Computed values

- zinc blende gallium phosphide, Ga-on-P antisite (Ga<sub>P</sub>): r2SCAN with HSE06 band edges ZPL for capture of a valence-band hole (initial charge state -2) 1.40 eV, reorganisation energy λ for hole capture by a centre of charge -2 0.21 eV, mean phonon energy ħω for hole capture at q = -2 31 meV, lower bound on the Huang–Rhys factor S for hole capture in charge state -2 6.8, classical barrier for nonradiative hole capture in charge state -2 1.66 eV, photoluminescence peak energy for radiative recombination of a valence-band hole with the defect in charge state -2 1.19 eV
- Bi2SiO5 (Cmc21), Si vacancy: r2SCAN with HSE06 band edges zero-phonon energy for electron capture at a centre of charge 0 2.13 eV, reorganization energy for electron capture by the q = 0 defect 1.14 eV, average vibrational quantum for electron capture by a centre of charge 0 99 meV, classical electron capture barrier ΔE<sub>b</sub> (initial charge 0) 0.22 eV, luminescence band maximum for radiative capture of an electron by the defect with charge 0 0.99 eV, emission bandwidth at room temperature for electron capture by a center of charge 0 0.81 eV
- tetragonal AgCu<sub>2</sub>AsS<sub>4</sub> (#121), substitutional Mo on the As site (Mo<sub>As</sub>): r2SCAN with HSE06 band edges ZPL for capture of a valence-band hole (initial charge state 0) 0.72 eV, reorganisation energy λ for hole capture by a centre of charge 0 0.07 eV, photoluminescence peak energy for radiative recombination of a valence-band hole with the defect in charge state 0 0.65 eV, photoluminescence linewidth at room temperature for recombination of a valence-band hole with the defect in charge state 0 0.15 eV
- tetragonal CuInSiS<sub>4</sub> (#82), substitutional N on the S site (N<sub>S</sub>): r2SCAN with HSE06 band edges zero-phonon energy for electron capture at a centre of charge 0 1.59 eV, reorganization energy for electron capture by the q = 0 defect 0.25 eV, average vibrational quantum for electron capture by a centre of charge 0 60 meV, lower bound on the Huang–Rhys factor S for electron capture in charge state 0 4.2, classical electron capture barrier ΔE<sub>b</sub> (initial charge 0) 1.75 eV, luminescence band maximum for radiative capture of an electron by the defect with charge 0 1.33 eV
- ZrMo2O8 (C2/m), Nb on Zr's site: r2SCAN+rVV10 with HSE06 band edges ZPL for capture of a valence-band hole (initial charge state 0) 3.35 eV, reorganisation energy λ for hole capture by a centre of charge 0 0.81 eV, mean phonon energy ħω for hole capture at q = 0 86 meV, classical barrier for nonradiative hole capture in charge state 0 1.99 eV, photoluminescence peak energy for radiative recombination of a valence-band hole with the defect in charge state 0 2.54 eV, photoluminescence linewidth at room temperature for recombination of a valence-band hole with the defect in charge state 0 0.64 eV
- 6H-silicon carbide, substitutional Co on the Si site (Co<sub>Si</sub>), site 2b at 1/3 2/3 0.17: r2SCAN with HSE06 band edges zero-phonon energy for electron capture at a centre of charge +1 1.57 eV, reorganization energy for electron capture by the q = +1 defect 0.34 eV, average vibrational quantum for electron capture by a centre of charge +1 85 meV, lower bound on the Huang–Rhys factor S for electron capture in charge state +1 4.0, classical electron capture barrier ΔE<sub>b</sub> (initial charge +1) 1.11 eV, luminescence band maximum for radiative capture of an electron by the defect with charge +1 1.23 eV
- trigonal FrSc(SeO<sub>4</sub>)<sub>2</sub> (#147), substitutional Cl on the O site (Cl<sub>O</sub>), site 2d at 1/3 2/3 0.13: r2SCAN with HSE06 band edges zero-phonon energy for electron capture at a centre of charge 0 3.14 eV, reorganization energy for electron capture by the q = 0 defect 1.50 eV, average vibrational quantum for electron capture by a centre of charge 0 60 meV, classical electron capture barrier ΔE<sub>b</sub> (initial charge 0) 0.44 eV, luminescence band maximum for radiative capture of an electron by the defect with charge 0 1.63 eV, emission bandwidth at room temperature for electron capture by a center of charge 0 0.78 eV
- trigonal lithium niobate, substitutional In on the Li site (In<sub>Li</sub>): hybrid DFT (HSE06) (remark: further charges may be stable) ZPL for capture of a valence-band hole (initial charge state +1) 4.33 eV, reorganisation energy λ for hole capture by a centre of charge +1 0.47 eV, mean phonon energy ħω for hole capture at q = +1 67 meV, lower bound on the Huang–Rhys factor S for hole capture in charge state +1 7.0, classical barrier for nonradiative hole capture in charge state +1 7.94 eV, photoluminescence peak energy for radiative recombination of a valence-band hole with the defect in charge state +1 3.86 eV
- zinc-blende AlAs (F-43m), Al on As's site: r2SCAN with HSE06 band edges ZPL for capture of a valence-band hole (initial charge state -1) 1.07 eV, reorganisation energy λ for hole capture by a centre of charge -1 0.27 eV, mean phonon energy ħω for hole capture at q = -1 37 meV, lower bound on the Huang–Rhys factor S for hole capture in charge state -1 7.2, classical barrier for nonradiative hole capture in charge state -1 0.61 eV, photoluminescence peak energy for radiative recombination of a valence-band hole with the defect in charge state -1 0.80 eV
- AlN (Fm-3m), interstitial N: r2SCAN with HSE06 band edges zero-phonon energy for electron capture at a centre of charge 0 3.82 eV, reorganization energy for electron capture by the q = 0 defect 0.97 eV, average vibrational quantum for electron capture by a centre of charge 0 119 meV, lower bound on the Huang–Rhys factor S for electron capture in charge state 0 8.2, classical electron capture barrier ΔE<sub>b</sub> (initial charge 0) 2.09 eV, luminescence band maximum for radiative capture of an electron by the defect with charge 0 2.85 eV
- HfW2O8 (P213), Nb on Hf's site: r2SCAN with HSE06 band edges (remark: further charges may be stable) ZPL for capture of a valence-band hole (initial charge state 0) 3.70 eV, reorganisation energy λ for hole capture by a centre of charge 0 0.63 eV, mean phonon energy ħω for hole capture at q = 0 110 meV, lower bound on the Huang–Rhys factor S for hole capture in charge state 0 5.7, classical barrier for nonradiative hole capture in charge state 0 3.74 eV, photoluminescence peak energy for radiative recombination of a valence-band hole with the defect in charge state 0 3.07 eV
- rhombohedral ordered PbZr<sub>0.5</sub>Ti<sub>0.5</sub>O<sub>3</sub> (#160), vacancy on the O sublattice (V<sub>O</sub>), site 9b at 0.17 0.83 0.29: r2SCAN with HSE06 band edges (remark: further charges may be stable) ZPL for capture of a valence-band hole (initial charge state 0) 2.68 eV, reorganisation energy λ for hole capture by a centre of charge 0 0.69 eV, mean phonon energy ħω for hole capture at q = 0 45 meV, classical barrier for nonradiative hole capture in charge state 0 1.44 eV, photoluminescence peak energy for radiative recombination of a valence-band hole with the defect in charge state 0 2.00 eV, photoluminescence linewidth at room temperature for recombination of a valence-band hole with the defect in charge state 0 0.50 eV
- Cd4SeS3 (Pmn21), Se on Cd's site, site 4b at 0.24 0.66 0.98: r2SCAN+rVV10 with HSE06 band edges (remark: further charges may be stable) zero-phonon energy for electron capture at a centre of charge +1 1.37 eV, reorganization energy for electron capture by the q = +1 defect 0.54 eV, average vibrational quantum for electron capture by a centre of charge +1 22 meV, lower bound on the Huang–Rhys factor S for electron capture in charge state +1 24.9, classical electron capture barrier ΔE<sub>b</sub> (initial charge +1) 0.32 eV, luminescence band maximum for radiative capture of an electron by the defect with charge +1 0.83 eV
- cubic Sr<sub>6</sub>TiO<sub>8</sub> (#225), O self-interstitial (O<sub>i</sub>): r2SCAN with HSE06 band edges ZPL for capture of a valence-band hole (initial charge state -1) 2.55 eV, reorganisation energy λ for hole capture by a centre of charge -1 2.45 eV
- Bi3TaO7 (P-1), O vacancy, site 2i at 0.47 0.38 0.69: r2SCAN with HSE06 band edges ZPL for capture of a valence-band hole (initial charge state 0) 2.05 eV, reorganisation energy λ for hole capture by a centre of charge 0 1.29 eV, mean phonon energy ħω for hole capture at q = 0 24 meV, lower bound on the Huang–Rhys factor S for hole capture in charge state 0 52.7, classical barrier for nonradiative hole capture in charge state 0 0.11 eV, photoluminescence peak energy for radiative recombination of a valence-band hole with the defect in charge state 0 0.76 eV
- monoclinic Na<sub>8</sub>Ga<sub>2</sub>O<sub>7</sub> (#14), substitutional Co on the Ga site (Co<sub>Ga</sub>), site 4e at 0.19 0.72 0.15: r2SCAN with HSE06 band edges zero-phonon energy for electron capture at a centre of charge +1 2.14 eV, reorganization energy for electron capture by the q = +1 defect 1.00 eV, average vibrational quantum for electron capture by a centre of charge +1 63 meV, lower bound on the Huang–Rhys factor S for electron capture in charge state +1 15.8, luminescence band maximum for radiative capture of an electron by the defect with charge +1 1.14 eV